* LaSeS (012) surface [P21/c, #14]: r2SCAN work function φ 3.93 eV
* Sb2OSSe [C2/m, #12]: PBEsol mh* (harmonic average over directions) 0.435 m_e
* CsZn2HP2O8 (110) surface [Cmce, #64], terminated by O (out of PO) over O, P (out of PO) and O, from the bulk band edges: r2SCAN conduction band minimum below the vacuum level 3.00 eV
* Cs2In4O7 [P-31m], (10-10) surface: r2SCAN+rVV10 surface formation energy 0.88 J m-2
* InAl3P4 [P-43m, #215]: r2SCAN In 5s PDOS per atom integrated over occupied states 1.0, occupied In 5s band centre relative to the VBM -5.74 eV, In 5p PDOS per atom integrated over occupied states 1.7, Al 3p PDOS per atom integrated over occupied states 1.7, P 3p PDOS per atom integrated over occupied states 4.0, occupied P 3p band centre relative to the VBM -2.46 eV
* BaZnSbTe4 [P21/m, #11]: r2SCAN total magnetic moment per atom 0.00 μB/atom
* Fe2Au6Li [C2/m], on the lattice of Fe2Au6Cu: mBEEF average DOS within approximately ±0.2 eV of the Fermi level 0.593 states/eV per atom, spin polarization near the Fermi level -59.67 %, largest atomic spin magnetic moment 3.299 μ_B
* Rb2CaCl2I2 [I4/mmm, #139], biaxially strained by +2% in the (001) plane, cell otherwise fixed: PBEsol static dielectric constant ε0 9.6